compound, symmetry, theory, result
NbMoW, "P-3m1, #164", DFT-LDA, unit cell volume 95.26 Å³; number of formula units Z 2
Ir4Zn3Si, "I4/mmm, #139", r2SCAN meta-GGA, unit cell volume 212.6 Å³; number of formula units Z 2; volume per atom 13.29 Å³
ZrWO5, Amm2, PET-OMAD-S (machine-learned potential), unit-cell volume 198.8 Å³; number of atoms in the cell 14
Ga2Al3PBi4, R3m, PBEsol+D3(BJ), unit cell volume (hexagonal axes) 848.5 Å³; number of formula units Z 3; volume per atom 28.28 Å³
Ti3InB, Pm-3m, HSE06 hybrid DFT, unit cell volume 79.43 Å³; number of atoms in the cell 5
ScTlS2, "P63/mmc, #194", DFT (PBEsol), volume of the unit cell (Z = 2) 177.4 Å³
TiIrRhPt, "Pmmm, #47", HSEsol, cell volume (4 atoms) 55.47 Å³
low quartz (SiO2), -, BKS (force field), unit-cell volume 114.5 Å³; number of formula units Z 3
BaSc2Zr2Sb2S, "I4/mmm, #139", r2SCAN meta-GGA, cell volume (Z = 2) 405.3 Å³
Ti2WSi2, P4/mbm, MS-PBEl, unit cell volume 147.5 Å³; number of atoms in the cell 10
Rb2PdO2, "Immm, #71", DFT (PBEsol), unit-cell volume (10 atoms) 174.8 Å³
Na(HF)2F·H2O, "C2221, #20", r2SCAN+rVV10, volume of the unit cell 707.0 Å³; number of atoms in the cell 72; volume per atom 9.820 Å³
antifluorite K2Se, -, PBE+D3(BJ), volume of the conventional unit cell (12 atoms) 444.6 Å³; volume per atom 37.05 Å³
μ-Nb7Fe6, -, r2SCAN+rVV10, "unit cell volume (hexagonal axes, Z = 3) 580.7 Å³"
CoPtCu, "P3m1, #156", EAM (force field), conventional cell volume (Z = 1) 37.27 Å³
SrZn2Pd3, P6/mmm, HSE06 hybrid DFT, cell volume V 111.9 Å³; number of formula units Z 1; volume per atom 18.65 Å³
NaCa2InBr6, "R3, #146", r2SCAN+rVV10, "unit cell volume (hexagonal axes, 30 atoms) 974.5 Å³; volume per atom 32.48 Å³"
NbTiIr6, "P-6m2, #187", LAK, unit cell volume (Z = 1) 120.2 Å³
HgMg4S2Te3, "R3m, #160", r2SCAN meta-GGA, unit-cell volume (hexagonal axes) 881.9 Å³; number of formula units Z 3; volume per atom 29.40 Å³
TaMoSe4, P-6m2, r2SCAN+rVV10, unit cell volume (Z = 1) 129.1 Å³; volume per atom 21.51 Å³
PtAu4, "I4/m, #87", r2SCAN meta-GGA, volume of the unit cell (Z = 2) 170.1 Å³; volume per atom 17.01 Å³
Sc3AlO, "Pm-3m, #221", r2SCAN meta-GGA, volume of the unit cell (5 atoms) 84.06 Å³; volume per atom 16.81 Å³
Cd4HgTe5, "I-4, #82", PET-OMAD-S (machine-learned potential), conventional cell volume (20 atoms) 686.7 Å³
Cr4Te5Se3, "R3, #146", SevenNet-0 (machine-learned potential), conventional cell volume (hexagonal axes) 799.7 Å³; number of formula units Z 3